Simulation summary

[GGA-PBEsol] Cs2MgS3 [P-1, triclinic]: cell volume V (Z = 2) = 382.1 Å³, volume per atom = 31.84 Å³
[SevenNet-0 (machine-learned potential)] InGaAlAs3 [P3m1, trigonal]: cell volume V (Z = 1) = 153.4 Å³, volume per atom = 25.57 Å³
[r²SCAN] SrNi3Sn2 [P63/mmc, hexagonal]: cell volume V = 234.0 Å³, number of atoms in the cell = 12, volume per atom = 19.50 Å³
[r²SCAN] AcNb2O6 [P4/mmm]: cell volume V = 128.5 Å³, number of formula units Z = 1, volume per atom = 14.28 Å³
[r²SCAN] BaYMn2O5 [P4/mmm, tetragonal]: cell volume V = 115.6 Å³, number of formula units Z = 1, volume per atom = 12.84 Å³
[r2SCAN+rVV10] Cu2Ni2Zn4SiGe [P2/m, monoclinic]: cell volume V = 134.2 Å³, number of formula units Z = 1
[r2SCAN+U] Ac2CoScO6 [C2/m, monoclinic]: cell volume V = 250.4 Å³, number of formula units Z = 2
[GFN1-xTB (tight binding)] Al4GaNP4 [Imm2, orthorhombic]: cell volume V (Z = 2) = 394.3 Å³, volume per atom = 19.72 Å³
[LDA] Sn3Ge3C2 [R3m, rhombohedral]: cell volume V (hexagonal axes) = 484.7 Å³, number of formula units Z = 3
[r2SCAN+rVV10] cesium strontium bromide [Pnma, orthorhombic]: cell volume V (Z = 4) = 796.2 Å³, volume per atom = 39.81 Å³
[PET-OMat-S (machine-learned potential)] Ni6SiTe2 [I4mm, tetragonal]: cell volume V = 258.7 Å³, number of formula units Z = 2
[HSEsol] LiBeAs [P4/nmm, tetragonal]: cell volume V = 84.48 Å³, number of atoms in the cell = 6, volume per atom = 14.08 Å³
[r²SCAN] Ta2MnPt9 [P4/mmm, tetragonal]: cell volume V (12 atoms) = 185.8 Å³
[GGA-PBE] YSc2N3 [C2/m, monoclinic]: cell volume V = 301.6 Å³, number of formula units Z = 4, volume per atom = 12.57 Å³
[r2SCAN+U] CsCrF3 [I4/mcm, tetragonal]: cell volume V = 337.6 Å³, number of atoms in the cell = 20
[GFN1-xTB (tight binding)] GeSi4C5 [R3m, rhombohedral]: cell volume V (hexagonal axes) = 343.9 Å³, number of formula units Z = 3
[r²SCAN] MnZrNbN2 [P4/nmm]: cell volume V = 119.9 Å³, number of atoms in the cell = 10
[vdW-DF-C09] fluorite CdF2 [Fm-3m]: cell volume V = 153.9 Å³, number of atoms in the cell = 12, volume per atom = 12.82 Å³
[vdW-DF3-opt2] Ti5Ge3 [P63/mcm, hexagonal]: cell volume V = 254.1 Å³, number of formula units Z = 2, volume per atom = 15.88 Å³
[r²SCAN] ZrNi6Sb [P4/mmm, tetragonal]: cell volume V = 101.6 Å³, number of atoms in the cell = 8, volume per atom = 12.70 Å³
[rev-vdW-DF2] YCI [P21/c]: cell volume V = 895.3 Å³, number of atoms in the cell = 36
[HSE06] InHHfF6 [P1, triclinic]: cell volume V = 180.7 Å³, number of atoms in the cell = 9
[LDA] HfTiTaN3 [P-3m1, trigonal]: cell volume V = 122.2 Å³, number of atoms in the cell = 12
[GGA-PBEsol] AgPd5Al4 [P4/mmm, tetragonal]: cell volume V (Z = 1) = 143.6 Å³, volume per atom = 14.36 Å³
[r²SCAN] LaNi3Ga2 [P6/mmm, hexagonal]: cell volume V = 93.42 Å³, number of formula units Z = 1
[r2SCANh] MgInGaSnN4 [Pc, monoclinic]: cell volume V = 215.8 Å³, number of atoms in the cell = 16, volume per atom = 13.49 Å³
[GGA-PBEsol] Na2TlPO4 [I-42m, tetragonal]: cell volume V = 231.0 Å³, number of atoms in the cell = 16
[non-SCC DFTB (tight binding)] silica [I41/amd, tetragonal]: cell volume V (12 atoms) = 98.16 Å³
[r2SCAN+rVV10] platinum carbide in the zinc-blende structure: cell volume V (8 atoms) = 102.7 Å³
[r2SCAN+rVV10] HfTiSe3 [R-3, rhombohedral]: cell volume V (hexagonal axes, Z = 6) = 675.0 Å³
[GGA-PBEsol] HfRu3C [Pm-3m, cubic]: cell volume V (Z = 1) = 65.90 Å³, volume per atom = 13.18 Å³
[SevenNet-0 (machine-learned potential)] CaLaIr2 [Fm-3m]: cell volume V (Z = 4) = 347.4 Å³